We ran r2SCAN meta-GGA on Ga$_{3}$O$_{3}$N (P-6, #174) and found that its calculated minimum direct energy gap is 1.67 eV.

We ran r2SCAN+rVV10 on I-4m2 KGa3(112) on Fm-3m MgO(100) and found that its work of separation per unit area is 0.37 J/m2, its minimum distance across the interface d$_{min}$ is 2.21 Å and its potential step due to the interface dipole is 0.36 eV.

When Rb$_{2}$VSe$_{3}$ (C2/m, #12) is calculated with r2SCAN+rVV10, the net magnetic moment μ is 0.0 μB per atom.

When Fe3Co3Si2 (Pmmm) is calculated with r2SCAN meta-GGA (remark: metallic, and in good metals electrons carry most of the heat), the K/μ is 1.88, the longitudinal sound velocity v$_{L}$ is 7.12 km s⁻¹, the speed of sound (transverse waves) is 3.97 km s⁻¹, the mean sound speed is 4.42 km s⁻¹, the Debye temp. is 593 K and the minimum lattice thermal conductivity is 1.7 W m-1 K-1.

When NiVO$_{4}$ (Cm, #8) is calculated with r2SCAN+U shifted to the HSE06 gap, the n(589 nm) at 51° from the a axis is 3.23, the n(589 nm) at 11° from c is 3.69 and the RI at 589 nm (along b) is 3.76.

When amorphous Zr70La16Si14 oxide is calculated with r2SCAN+rVV10 (remark: a learned potential made the glass), the ρ is 5.24 g/cm^3.

When the (110) surface of Y5Rh2In4 (Pbam) (ending in 2 In over Rh and, on the other side, ending in In over Y) is calculated with r2SCAN meta-GGA, the mean surface energy γ is 1.22 J/m2 and the directionally averaged mean tensile surface stress f is 0.7 N/m.

When C$_{11}$H$_{19}$ClNNbOSi (P-1, #2) is calculated with r2SCAN+rVV10, the principal EFG component V$_{zz}$ at the N site is -2.11 ×10²¹ V/m², the EFG asymmetry parameter η at the N site is 0.70, the modulus of the nitrogen nuclear quadrupole coupling e²Qq/h is 1.04 MHz, the highest ν$_{NQR}$(N) is 0.964 MHz, the principal EFG component V$_{zz}$ at the Nb site is 13.1 ×10²¹ V/m² and the EFG asymmetry parameter η at the Nb site is 0.83.

We ran GGA-PBEsol on V$_{2}$GaGe (P6$_{3}$/mmc, #194) and found that its bulk modulus is 132 GPa.

When rucklidgeite (PbBi$_{2}$Te$_{4}$) (at 300 K) is calculated with r2SCAN+rVV10, the lattice thermal conductivity along the a axis is 1.5 W m-1 K-1, the κ$_{L}$,b is 1.5 W m-1 K-1 and the c-axis phonon thermal conductivity k$_{ph}$ is 0.74 W m-1 K-1.

When CsCr$_{5}$Se$_{8}$ (C2/m, #12) is calculated with r2SCAN meta-GGA, the depth of the other spin channel's band edge below the valence band maximum is 0.26 eV and the energy of the other spin channel's band edge above the conduction band minimum is 0.79 eV.

We ran r2SCAN with HSE06 band edges on fluorine on the oxygen site ($\mathrm{F_{O}}$) in ordered Sn$_{0.25}$Ge$_{0.75}$O$_{2}$ (Immm, #71) (site 4j at 0.5 0 0.31, in the growth that favours it most) (remark: further charges may be stable) and found that its formation energy (charge +1, Fermi level at VBM) is -2.31 eV and its formation energy (charge 0, Fermi level at VBM) is 0.95 eV.

When Rb$_{2}$TlFeCl$_{6}$ (R-3m, #166) is calculated with r2SCAN+U+rVV10, the E_above_hull is 42 meV atom⁻¹, the mass density is 3.48 g/cm^3 and the formation energy with SOC is -1.548 eV/atom.

We ran strained cells' levels (r2SCAN, without spin-orbit coupling) on RhSnS (P2$_{1}$/c, #14) and found that its electron deformation potential is 1.7 eV.

We ran r2SCAN with spin–orbit coupling on HgCd$_{2}$Se$_{2}$S (Cmc2$_{1}$, #36) (remark: The undoped crystal's own electrons and holes change the coefficient by 10 μV/K or more up to 10¹⁸ per cm³ at 600 K and up to 10¹⁹ at 900 K, and the second set's often at heavier doping and lower temperature too. Those values, of which some even have their sign reversed, hang on the gap, and on giving electrons and holes the same relaxation time. r2SCAN usually makes a gap too narrow. HSE06 gives these bands a gap of 1.11 eV) and found that its intrinsic Seebeck coefficient at 600 K is -455 μV K⁻¹ and its intrinsic Seebeck coefficient at 900 K is -298 μV K⁻¹.

We ran HSE06 hybrid DFT on Ti$_{2}$Sn$_{3}$O$_{10}$ (Cmm2, #35) and found that its calculated minimum direct energy gap is 3.59 eV.

When P4$_{2}$/mnm SnO$_{2}$(100) covered by P6$_{3}$/mmc Er(0001) is calculated with r2SCAN+rVV10 (remark: this method failed a lab check: work of separation), the work of separation per unit area is 5.46 J/m2.

We ran r2SCAN+rVV10 on CsHgRuCl$_{6}$ (P312, #149) and found that its electron mass m* in the basal (ab) plane is 3.7 m0.

We ran GGA-PBEsol on the (010) surface of Cu5Sb (C2/m) (3.7 Å film) and found that its calculated band gap E$_{g}$ is 0.0 eV.

We ran the study of adsorption in HSE06 (starting from r2SCAN's structures) on the sodium silicide(100) surface (C2/c, #15) and found that its DFT-HSE06 adsorption energy of atomic hydrogen is 0.56 eV.

When ordered Cd$_{0.5}$Zn$_{0.5}$S (P6$_{3}$mc, #186) is calculated with GGA-PBEsol, the lowest zone-center optical phonon frequency (negative if imaginary) is 36.56 cm^-1, the lattice thermal conductivity at 300 K, averaged over x, y and z is 9.604 W m-1 K-1, the phonon thermal conductivity κ$_{ph}$ in the plane normal to c at 300 K is 9.937 W m-1 K-1, the c-axis κ$_{lat}$ at 300 K is 8.938 W m-1 K-1 and the isotopically pure lattice thermal conductivity κ$_{pure}$ at 300 K, averaged over x, y and z is 10.10 W m-1 K-1.

We ran r2SCAN meta-GGA on Ca$_{2}$CuAu$_{3}$Sn$_{4}$ (P-4m2, #115) and found that its D(E$_{F}$) is 0.35 per eV per atom.

We ran DFT-LDA on Hf$_{5}$In$_{7}$Ga$_{5}$Sn$_{3}$ (F222, #22) and found that its volume is 19 A^3/atom.

We ran r2SCAN shifted to the HSE06 gap on Tl$_{2}$Cu$_{2}$ZrS$_{4}$ (C2/m, #12) and found that its calculated E$_{onset}$ − E$_{g}$ is 0.09 eV, its photon energy at which the direct absorption coefficient reaches 10 μm⁻¹ is 2.46 eV, its direct absorption coefficient at 589 nm is 3.3 per μm and its theoretical maximum power conversion efficiency of a 0.5 μm thick solar cell from direct absorption is 26.6 %.

When sodium on the calcium site ($\mathrm{Na_{Ca}}$) in Li$_{4}$Ca$_{2}$MgSi$_{2}$N$_{6}$ (C2/m, #12) is calculated with r2SCAN with HSE06 band edges (remark: further charges may be stable), the E$_{ZPL}$ (electron capture, initial charge 0) is 3.73 eV, the Franck–Condon shift for electron capture at charge 0 is 0.84 eV, the mean phonon energy E$_{ph}$ for capture of an electron by the 0 charge state is 70 meV, the lower-bound Huang-Rhys factor for capture of an electron by the defect with charge 0 is 12.0, the classical barrier for nonradiative electron capture in the 0 charge state is 2.47 eV and the emission peak energy for radiative electron capture in charge state 0 is 2.89 eV.

We ran r2SCAN with HSE06 band edges on Al on Bi's site in rhombohedral BiAlO3 (in the growth that favours it most) (remark: further charges may be stable) and found that its formation energy (charge 0, Fermi level at VBM) is 2.79 eV and its formation energy (charge -1, Fermi level at VBM) is 7.25 eV.

When Zn$_{3}$SeS$_{2}$ (P3$_{1}$, #144) is calculated with r2SCAN+rVV10, the volume is 20 A^3/atom.

We ran r2SCAN+rVV10 on P6$_{3}$/mmc Zr$_{2}$N$_{2}$S(0001) covered by Fm-3m TaN(100) (remark: this method failed a lab check: work of separation) and found that its work of separation per unit area is 2.36 J/m2.

We ran r2SCAN+rVV10 on lithium on the copper site ($\mathrm{Li_{Cu}}$) (next to 8 Cu and 4 Ni) in NiCu$_{3}$ (P4/mmm, #123) (1 in 24) and found that its electronic DOS in a window of about ±0.4 eV centered on the Fermi energy is 0.694 states/eV per atom.

When BaPd$_{2}$Sn (P6$_{3}$/mmc, #194) is calculated with r2SCAN meta-GGA, the shortest Pd–Sn bond length is 2.72 Å and the shortest Ba–Pd bond length is 3.26 Å.

We ran r2SCAN meta-GGA on Zr$_{2}$RhIrGe$_{2}$ (Pmc2$_{1}$, #26) and found that its formation energy per atom is -1.0 eV/atom.

When Ca$_{2}$Cu$_{5}$Au$_{12}$ (R-3m, #166) is calculated with r2SCAN meta-GGA, the unscreened plasma energy of the conduction electrons is 5.59 eV, the smallest principal value of unscreened ħω_p is 4.78 eV, the −ε′/ε″ (633 nm) is 1.2, the total solar absorptance of an opaque surface is 28 %, the luminous transmittance of a 10 nm thick film is 41 % and the spectral width of the hyperbolic regime is 0.00 eV.